Simulation summary

Task: estimate the r2SCAN result for a Va_O center in a-LaAlO (atomic ratio La:Al:O = 20:20:60) (arithmetic mean over sites) (remark: the same calculation in HSE06 failed its lab check; a learned potential made the glass).
Answer: double donor level (+/2+) above Ev 2.82 eV, donor level (0/+) above Ev 2.85 eV, acceptor level (-/0) above Ev 3.93 eV, double acceptor level (2-/-) above Ev 4.16 eV, transition level (0/2+) above Ev 2.83 eV and transition level (2-/0) above Ev 4.05 eV

Q: What does DD-RSH-CAM give for Cl on Se's site in Hg2P2Se6 (space group C2/c) (site 8f at 0.21 0.11 0.16)?
A: The transition level (-/+) above Ev is 1.46 eV and the transition level (-/+) below Ec is 0.67 eV.

Q: What does HSE06 give for a Va_H center in C7H10Al3FNO12P3 (space group P-1, #2)?
A: The acceptor level (-/0) above Ev is 4.29 eV and the acceptor level (-/0) below Ec is 0.90 eV.

Task: estimate the DD-RSH-CAM result for a Si_Se center in silicon diselenide (space group P21/c, #14) (Wyckoff 4e, x = 0.16, y = 0.03, z = 0.2).
Answer: double donor level (+/2+) above Ev 0.33 eV, double donor level (+/2+) below Ec 3.44 eV, donor level (0/+) above Ev 0.92 eV, donor level (0/+) below Ec 2.85 eV, acceptor level (-/0) above Ev 2.71 eV and acceptor level (-/0) below Ec 1.05 eV

Task: estimate the r2SCAN result for interstitial Ti in amorphous HfO2 (mean over sites) (remark: the same calculation in HSE06 failed its lab check; a learned potential made the glass).
Answer: transition level (3+/4+) above Ev 2.26 eV, triple donor level (2+/3+) above Ev 3.12 eV, double donor level (+/2+) above Ev 3.55 eV, donor level (0/+) above Ev 3.86 eV and transition level (0/2+) above Ev 3.71 eV

Task: estimate the HSE06 result for a Va_S center in Tl2SiS3 (space group P-1, #2) (2i position, fractional coordinates 0.13, 0.51, 0.23) (remark: further charges may be stable).
Answer: transition level (0/2+) above Ev 0.89 eV, transition level (0/2+) below Ec 1.75 eV, transition level (2-/0) above Ev 2.51 eV and transition level (2-/0) below Ec 0.13 eV

Task: estimate the HSE06 result for Pd on Zr's site in ZrO2 (space group P42/nmc).
Answer: transition level (3+/4+) above Ev 0.57 eV, transition level (3+/4+) below Ec 5.14 eV, transition level (2-/0) above Ev 2.47 eV, transition level (2-/0) below Ec 3.25 eV, triple acceptor level (3-/2-) above Ev 3.82 eV and triple acceptor level (3-/2-) below Ec 1.89 eV

Q: What does r2SCAN with HSE06 band edges give for a Va_Ga center in GaAlO3 (gallium aluminum oxide) (space group R32, #155)?
A: The triple acceptor level (3-/2-) above Ev is 2.81 eV and the triple acceptor level (3-/2-) below Ec is 3.21 eV.

Q: What does r2SCAN with HSE06 band edges give for a Sn_As center in FeAs4 (iron arsenide) (space group C2221, #20) (multiplicity 8, Wyckoff letter c, fractional position 0.18, 0.19, 0.62)?
A: The acceptor level (-/0) above Ev is 0.02 eV and the acceptor level (-/0) below Ec is 1.48 eV.

Q: What does HSE06 give for a Ge_i center in beta-NaFeO2-type cadmium germanium nitride (remark: further charges may be stable)?
A: The double donor level (+/2+) above Ev is 2.20 eV and the double donor level (+/2+) below Ec is 0.07 eV.

Task: estimate the r2SCAN with HSE06 band edges result for a Mo_Zn center in Zn3Mo2O9 (zinc molybdenum oxide) (space group P21/m, #11) (Wyckoff 2e, x = 0.35, y = 0.25, z = 0.2).
Answer: donor level (0/+) above Ev 3.73 eV and donor level (0/+) below Ec 0.76 eV

Task: estimate the r2SCAN with HSE06 band edges result for a F_i center in Rb2NaHoF6 (rubidium sodium holmium fluoride) (space group I4/m, #87) (remark: 4f levels left out).
Answer: donor level (0/+) above Ev 0.74 eV, donor level (0/+) below Ec 8.15 eV, acceptor level (-/0) above Ev 2.59 eV and acceptor level (-/0) below Ec 6.30 eV